crystal & symmetry & theory & result \\
\hline
Sr$_2$LaF$_8$ & Immm, no. 71 & DFT (r2SCAN) & elastic constant (C44) 37.2 GPa; elastic constant (C55) 16.8 GPa; elastic constant (C66) 48.1 GPa \\
LaPdSb & F$\bar{4}$3m, no. 216 & r2SCAN+rVV10 & elastic constant (C11) 152 GPa; elastic constant (C12) 53.7 GPa; elastic constant (C44) 29.7 GPa \\
AgCu3F9 & P21/m & DFT (r2SCAN) & elastic constant (C46) 1.2 GPa \\
La3MgZn8 & R3m & DFT (r2SCAN) & elastic constant (C11) 88.5 GPa; elastic constant (C12) 49.4 GPa; elastic constant (C13) 44.7 GPa; elastic constant (C33) 93.6 GPa; elastic constant (C44) 23.5 GPa; elastic constant (C14) -6.5 GPa \\
Ba$_2$Mn(BO$_3$)$_2$ & C2/m, no. 12 & r2SCAN+U & elastic constant (C11) 187 GPa; elastic constant (C12) 95.3 GPa; elastic constant (C13) 35.4 GPa; elastic constant (C22) 234 GPa; elastic constant (C23) 58.1 GPa; elastic constant (C33) 98.8 GPa \\
Sr$_2$PdGaN & P2$_1$/m, no. 11 & DFT (r2SCAN) & elastic constant (C46) 4.9 GPa \\
IrVSe4 & Cm & r2SCAN+rVV10 & elastic constant (C44) 43.3 GPa; elastic constant (C55) 15.4 GPa; elastic constant (C66) 27.2 GPa; elastic constant (C15) -5.3 GPa; elastic constant (C25) -9.3 GPa; elastic constant (C35) -35.3 GPa \\
Mg2TaN3 & Cmc21 & DFT (r2SCAN) & elastic constant (C11) 229 GPa; elastic constant (C12) 94.3 GPa; elastic constant (C13) 96.2 GPa; elastic constant (C22) 229 GPa; elastic constant (C23) 111 GPa; elastic constant (C33) 143 GPa \\
NiPdAl & P4/nmm, no. 129 & DFT (r2SCAN) & elastic constant (C11) 182 GPa; elastic constant (C12) 179 GPa; elastic constant (C13) 140 GPa; elastic constant (C33) 240 GPa; elastic constant (C44) 46.8 GPa; elastic constant (C66) 127 GPa \\
La$_2$Ni$_8$P & Amm2, no. 38 & DFT (r2SCAN) & elastic constant (C11) 234 GPa; elastic constant (C12) 80.4 GPa; elastic constant (C13) 117 GPa; elastic constant (C22) 202 GPa; elastic constant (C23) 122 GPa; elastic constant (C33) 206 GPa \\
BaCuF$_5$ & Immm, no. 71 & DFT (r2SCAN) & elastic constant (C44) 9.0 GPa; elastic constant (C55) 14.5 GPa; elastic constant (C66) 29.6 GPa \\
C1b MnCoSb & - & DFT (r2SCAN) & elastic constant (C11) 183 GPa; elastic constant (C12) 62.3 GPa; elastic constant (C44) 61.6 GPa \\
Ti$_5$MoN$_6$ & C2/m, no. 12 & DFT (r2SCAN) & elastic constant (C44) 218 GPa; elastic constant (C55) 215 GPa; elastic constant (C66) 174 GPa; elastic constant (C15) -48.2 GPa; elastic constant (C25) 43.5 GPa; elastic constant (C35) 0.4 GPa \\
chromyl fluoride (CrO$_2$F$_2$) & P2$_1$/c, no. 14 & r2SCAN+rVV10 & elastic constant (C46) 0.1 GPa \\
Ti3W & Cmcm & DFT (r2SCAN) & elastic constant (C11) 171 GPa; elastic constant (C12) 141 GPa; elastic constant (C13) 112 GPa; elastic constant (C22) 177 GPa; elastic constant (C23) 121 GPa; elastic constant (C33) 226 GPa \\
zinc hexafluorostannate (ZnSnF$_6$) & R$\bar{3}$, no. 148 & DFT (r2SCAN) & elastic constant (C11) 52.3 GPa; elastic constant (C12) -9.2 GPa; elastic constant (C13) 25.9 GPa; elastic constant (C33) 87.5 GPa; elastic constant (C44) 43.5 GPa; elastic constant (C14) -19.2 GPa \\